Computed values

1. Y2Pd5Ge2 in P4/mmm, No. 123: DFT-r2SCAN elastic constant (C11) 172 GPa, elastic constant (C12) 99.1 GPa, elastic constant (C13) 112 GPa, elastic constant (C33) 193 GPa, elastic constant (C44) 60.6 GPa, elastic constant (C66) 53.1 GPa